When BaSrSi (#129) is calculated with r2SCAN, the nearest neighbours (Sr–Si) is 3.21 Å and the nearest neighbours (Ba–Si) is 3.23 Å. We ran r2SCAN+rVV10 on C₁₅H₁₉NO₂ (#2) and found that its nearest neighbours (C–H) is 1.08 Å, its nearest neighbours (C–O) is 1.23 Å and its nearest neighbours (C–N) is 1.36 Å. When Cu₈Au₂Si (#12) is calculated with r2SCAN, the nearest neighbours (Cu–Si) is 2.47 Å, the nearest neighbours (Cu–Cu) is 2.48 Å and the nearest neighbours (Cu–Au) is 2.60 Å. When Nb2V3Rh (P63/mmc) is calculated with r2SCAN, the nearest neighbours (V–V) is 2.43 Å, the nearest neighbours (V–Rh) is 2.57 Å and the nearest neighbours (Nb–V) is 2.92 Å. When SrTaO₂N (#31) is calculated with r2SCAN, the nearest neighbours (Ta–N) is 1.91 Å, the nearest neighbours (Ta–O) is 2.01 Å and the nearest neighbours (Sr–O) is 2.55 Å. When Ca2Sc3Sb4 (P21/c) is calculated with r2SCAN+rVV10, the nearest neighbours (Sc–Sb) is 2.90 Å and the nearest neighbours (Ca–Sb) is 3.03 Å. When SrPdNpO₆ (#163) is calculated with r2SCAN, the nearest neighbours (Pd–O) is 2.01 Å, the nearest neighbours (Np–O) is 2.07 Å and the nearest neighbours (Sr–O) is 2.52 Å. When Ir₂CuSn (#225) is calculated with r2SCAN, the nearest neighbours (Ir–Cu) is 2.68 Å and the nearest neighbours (Ir–Sn) is 2.68 Å.